Simulation summary

1. Y8Ag2Zn (C2/m): r2SCAN μ_0M_s 0.026 T, spin polarization of the density of states at the Fermi level 8 %